Calculated properties

At the PBEsol level, Zr3Zn (Pm-3m) shows a net magnetic moment per formula unit of 0.00 μB.

According to WC, MnZn3 (P4/mmm) has a magnetic moment of 0.00 μB/formula unit.

According to r²SCAN, B2Rh5Sc2Zn (P4/mbm) has a total spin moment per formula unit of 0.00 μB.

At the RPBE+U level, YCrO3 (Pnma) (remark: not the ground state) shows a magnetic moment per formula unit of 3.0 μB.

According to PBEsol, CoPb (Pm-3m) (remark: another spin order may be lower) has a net moment of 0.97 μB/formula unit.

At the r2SCAN+U level, I8Na2PbPu (P2/m) shows a magnetic moment of 0.00 μB per formula unit.

According to r²SCAN, Co4Mn3Ti (Im-3m) (remark: doubtful) has a magnetic moment per formula unit of 13.23 μB.

According to r2SCAN+D4, SbSe (P-3m1) has a total spin moment of 0.00 μB/formula unit.

At the rev-vdW-DF2 level, AuCr2Ni (P4/mmm) shows a total spin moment per formula unit of 0.00 μB.

At the r2SCAN+rVV10 level, HgSe2 (Pa-3) shows a total magnetic moment of 0.00 μB per formula unit.

At the r²SCAN level, Ba2O6RuTa (Fm-3m) shows a magnetic moment per formula unit of 1.0 μB.

At the r2SCAN+rVV10 level, InTaO3 (R-3) shows a net moment of 0.00 μB/formula unit.

According to LDA (VWN), Mn2GeB (Pmn21) (remark: another spin order may be lower) has a total spin moment per formula unit of 2.89 μB.

At the r2SCAN+rVV10 level, Bi3Mn4Rh4Sb (P-43m) (remark: another spin order may be lower) shows a total magnetic moment of 15.15 μB per formula unit.

According to r²SCAN, MnS3Zr (P21/m) has a magnetic moment of 0.00 μB per formula unit.

According to HSE06, tetragonal KNbO3 has a magnetic moment per formula unit of 0.00 μB.